Simulation summary

Q: What does DFT-r2SCAN give for CaLa2NiO6 in P21/c?
A: The unit cell volume (20 atoms) is 255.0 Å³.

Task: estimate the DFT-PBEsol result for the barium strontium mercury germanide BaSrHgGe in P42/mmc, no. 131.
Answer: unit cell volume 246.4 Å³ and number of atoms in the cell 8

Q: What does DFT-r2SCAN give for the calcium lanthanum oxide CaLa2O2 in I4/mmm, no. 139?
A: The unit cell volume is 312.6 Å³, the number of atoms in the cell is 10 and the volume per atom is 31.26 Å³.

Q: What does DFT-r2SCAN give for Ba5PdZn2 intermetallic in Fmmm, no. 69?
A: The unit cell volume (64 atoms) is 2518 Å³.

Task: estimate the DFT-HSE06 result for PtNi3 intermetallic in R-3m, no. 166 (remark: doubtful).
Answer: unit cell volume (hexagonal axes) 151.3 Å³ and number of atoms in the cell 12

Task: estimate the SevenNet-l3i5+D3(BJ) (machine-learned potential) result for the lithium bismuth fluoride Li2BiF5 in I4/m, no. 87.
Answer: unit cell volume 243.3 Å³ and number of atoms in the cell 16

Q: What does r2SCAN+U give for LiBe2MoO4 in P2/c?
A: The unit cell volume (Z = 2) is 133.4 Å³.

Task: estimate the DFT-HSE06 result for AlLaPAs in Cm, no. 8.
Answer: unit cell volume (Z = 4) 417.3 Å³

Q: What does DFT-r2SCAN give for Zn2Pt2IrNiTa2 in C222, no. 21?
A: The unit cell volume (Z = 2) is 234.0 Å³.

Task: estimate the DFT-r2SCAN result for LaNi4In6 intermetallic in I-42m, no. 121.
Answer: unit cell volume (22 atoms) 430.5 Å³ and volume per atom 19.57 Å³

Q: What does DFT-r2SCAN give for TiNiGa in P-62m?
A: The unit cell volume is 122.8 Å³ and the number of atoms in the cell is 9.

Task: estimate the DFT-HSE06 result for Zn4SnTe4Se in Cm.
Answer: unit cell volume (20 atoms) 603.3 Å³

Task: estimate the DFT-PBE result for TaNbW2 intermetallic in C2/c, no. 15.
Answer: unit cell volume 271.2 Å³ and number of formula units Z 4

Task: estimate the DFT-r2SCAN result for VCr5Rh6 in Immm.
Answer: unit cell volume 326.6 Å³ and number of formula units Z 2

Task: estimate the PET-MAD-S 1.6 (machine-learned potential) result for HfTaCu intermetallic in I4mm, no. 107.
Answer: unit cell volume 104.0 Å³, number of atoms in the cell 6 and volume per atom 17.33 Å³

Q: What does SevenNet-l3i5 (machine-learned potential) give for Lu2CN2O2 in P-3m1, no. 164?
A: The unit cell volume is 92.11 Å³ and the number of atoms in the cell is 7.

Q: What does r2SCAN+rVV10 give for Zn2Rb2AsP in P-6m2, no. 187?
A: The unit cell volume is 160.3 Å³, the number of atoms in the cell is 6 and the volume per atom is 26.71 Å³.

Task: estimate the DFT-r2SCAN result for TiSiO4 in F-43m, no. 216 (remark: doubtful: the cell's symmetry or starting geometry may have kept it from a lower structure).
Answer: unit cell volume (24 atoms) 491.1 Å³ and volume per atom 20.46 Å³

Task: estimate the DFT-PBEsol result for the hafnium tantalum titanium oxide HfTaTi2O8 in C2/m, no. 12.
Answer: unit cell volume (24 atoms) 270.2 Å³

Q: What does PET-OMat-S (machine-learned potential) give for the hafnium titanium carbide Hf2TiC2 in C2/m, no. 12?
A: The unit cell volume (20 atoms) is 281.9 Å³.

Task: estimate the DFT-r2SCAN result for V5TaCN5 in P3m1, no. 156.
Answer: unit cell volume 108.6 Å³ and number of formula units Z 1

Task: estimate the DFT-PBE result for the vanadium nickel copper boride V4Ni8CuB2 in I-42m, no. 121.
Answer: unit cell volume 341.7 Å³ and number of formula units Z 2

Q: What does DFT-r2SCAN give for orthorhombic MoRb2O4 in Pnma, no. 62?
A: The unit cell volume (28 atoms) is 571.8 Å³.

Task: estimate the optB88-vdW result for ZrAuIn2 intermetallic in P4/mmm, no. 123.
Answer: unit cell volume 83.88 Å³ and number of atoms in the cell 4

Task: estimate the DFT-PBE result for PbSeO3 in P21/c, no. 14.
Answer: unit cell volume (Z = 4) 354.4 Å³

Task: estimate the DFT (LDA) result for cubic perovskite MgAgF3.
Answer: unit cell volume (Z = 1) 56.42 Å³

Q: What does DFT-PBEsol give for FeRuAl4 intermetallic in Cmmm, no. 65 (remark: doubtful: it relaxed to a cell whose proportions differ from the given one's by over 8%)?
A: The unit cell volume (12 atoms) is 157.7 Å³ and the volume per atom is 13.14 Å³.

Task: estimate the r2SCAN+rVV10 result for Hf2ZrZn3Al6 intermetallic in C2/m, no. 12.
Answer: unit cell volume 392.3 Å³ and number of formula units Z 2

Q: What does r2SCAN+U give for BaMn3P4O14 in P21/c, no. 14?
A: The unit cell volume is 560.6 Å³ and the number of formula units Z is 2.

Q: What does DFT-r2SCAN give for the francium rubidium mercury fluoride Fr3RbHg2F9 in P-3m1, no. 164?
A: The unit cell volume is 318.0 Å³ and the number of atoms in the cell is 15.

Q: What does DFT-r2SCAN give for Cd3MgS3Te in P3m1, no. 156?
A: The unit cell volume is 432.7 Å³ and the number of formula units Z is 2.

Task: estimate the AM05 result for zinc-blende ZnSe in F-43m, no. 216.
Answer: unit cell volume (Z = 4) 185.2 Å³